Calculated properties

Formula	Symmetry	Case	Method	Remark	Result
CrP4	C2/c, monoclinic	-	r2SCAN	-	energy of formation -0.30 eV per atom
CsLi3At4	Pm, monoclinic	-	r2SCAN+rVV10	-	electrons per atom (filled shells, Cs 5p) 6.0; band centre from the valence band top (filled shells, Cs 5p) -7.77 eV; electrons per atom (filled shells, At 6p) 5.7; band centre from the valence band top (filled shells, At 6p) -1.15 eV
Sc3Ir2Ga9	Immm, orthorhombic	-	r2SCAN	-	interband ε2 (3 eV) 17; interband ε2 (5 eV) 12
Eu2Mn(BO3)2	C2/m, monoclinic	-	r2SCAN+U	-	field gradient Vzz (Eu) 9.08 ×10²¹ V/m²; field gradient's asymmetry (Eu) 0.12; quadrupole coupling size (Eu) 198 MHz; highest NQR line (Eu) 59.3 MHz; field gradient Vzz (Mn) -3.04 ×10²¹ V/m²; field gradient's asymmetry (Mn) 0.89
AsAt3	R-3, rhombohedral	at 3 GPa	HSE06+D3	-	theoretical smallest direct gap 1.883 eV
TiRuAs	Pnma, orthorhombic	-	r2SCAN	-	reflectance (450 nm) 53 %; reflectance (550 nm) 54 %; reflectance (633 nm) 53 %; reflectance (650 nm) 54 %
K2ZnV2O7	P-421m, tetragonal	temperature: 300, mass of: Zn, mass: 24.3	Boltzmann equation in the hybrid HSE06, with Zn's mass set to 24.3	-	mean lattice thermal conductivity at 300 K by the Boltzmann equation in HSE06, with one element's mass changed 1.17 W/(m K); lattice thermal conductivity in its best direction at 300 K by the Boltzmann equation in HSE06, with one element's mass changed 1.45 W/(m K); lattice thermal conductivity in its worst direction at 300 K by the Boltzmann equation in HSE06, with one element's mass changed 0.61 W/(m K); ratio of the best direction's lattice thermal conductivity to the worst's at 300 K by the Boltzmann equation in HSE06, with one element's mass changed 2.39; mean lattice thermal conductivity with one isotope of each element at 300 K by the Boltzmann equation in HSE06, with one element's mass changed 1.18 W/(m K); mean width of the phonons, as a share of their frequency, at 300 K by the Boltzmann equation in HSE06, with one element's mass changed 5.78 %
Pd14CuSn	Amm2, orthorhombic	-	r2SCAN	-	states at the Fermi level 1.15 per eV per atom
AgInTe2	Pna21	-	r2SCAN+rVV10 and r2SCAN	-	elastic constant (C44) 11.4 GPa; elastic constant (C55) 10.7 GPa; elastic constant (C66) 12.8 GPa
Ba2AgTe	Cmcm, orthorhombic	-	r2SCAN+rVV10	-	energy of formation -1.11 eV per atom
Rb6PbBr8	R-3, rhombohedral	-	r2SCAN+rVV10	-	electron mass (in the ab plane) 2.2 m_e; electron mass (along c) 2.6 m_e
BiFeO3(11-20)/cubic ZnS(110) interface	-	-	r2SCAN+rVV10	-	work of separation 1.04 J/m²; shortest distance across 1.98 Å; interface dipole -0.49 eV
BaMnFeF7	P21/c, monoclinic	-	r2SCAN+U	-	bulk over shear modulus 2.77; longitudinal sound speed 4.34 km/s; transverse sound speed 2.15 km/s; mean sound speed 2.41 km/s; Debye temperature 299 K; minimum lattice thermal conductivity 0.83 W/(m K)
GdGaO3(100) on top of polar orthorhombic ZrO2(110)	-	-	r2SCAN+rVV10 with HSE06 band edges	4f levels left out	valence offset (film less substrate) 0.30 eV; conduction offset (film less substrate) 0.62 eV
Mg3CdTe4	P-43m, cubic	-	r2SCAN+rVV10 and r2SCAN	-	largest longitudinal e 0.16 C/m²; largest longitudinal d 4.2 pC/N; largest shear d 7.2 pC/N; size of hydrostatic d 0.0 pC/N; largest longitudinal g 58.6 mV m/N; largest thickness coupling k2 0.5 %
Ba4CoRe2O12	R-3m, rhombohedral	at 600 K	r2SCAN+U	-	cubic forces at classical thermal displacements percent of harmonic 23; four phonon percent of heat carrying phonons scattering 13; tunnelling percent of conductivity 29
ScInS3	P21/m	electrons	HSE06 with spin–orbit coupling	-	highest power factor over relaxation time (300 K) 14 ×10¹⁰ W/(m K² s); highest power factor over relaxation time (600 K) 36 ×10¹⁰ W/(m K² s); highest power factor over relaxation time (900 K) 53 ×10¹⁰ W/(m K² s)
Ta2Co2Ag	P4/mbm	-	r2SCAN	-	density 13.39 g/cm³; mean distance to the nearest neighbour 2.567 Å; lattice constant a 7.081 Å; lattice constant c 2.907 Å; mean distance from the Ta site to its 6 nearest neighbours 2.543 Å
K2Ti2O5	C2/m, monoclinic	-	HSE06	-	volume 15.7 Å³ per atom
Sc4PtNi2Ga	R-3m	-	vdW-DF2	-	volume 18.1 Å³ per atom
GdAgTe2	P-421m, tetragonal	-	r2SCAN+rVV10	-	mean electron mass 0.65 electron masses
Fm-3m LiBr(100) on C2/c K2PaF7(11-1)	-	-	r2SCAN+rVV10	-	work of separation 0.257 J/m²; shortest distance across 1.85 Å; interface dipole 0.675 eV
NiGaF6	R-3, rhombohedral	at 300 K	r2SCAN+U	-	frequency below which heat is carried in 100 nm grains (50%) 97 cm-1; frequency below which heat is carried in 100 nm grains (90%) 285 cm-1
ZnZr(SO4)3	R3c	electrons	HSE06 with spin–orbit coupling	-	Seebeck coefficient at 300 K (doping 1e+18 per cm³) -709 μV/K; Seebeck coefficient at 300 K (doping 1e+19 per cm³) -511 μV/K; Seebeck coefficient at 300 K (doping 1e+20 per cm³) -312 μV/K; Seebeck coefficient at 300 K (doping 1e+21 per cm³) -109 μV/K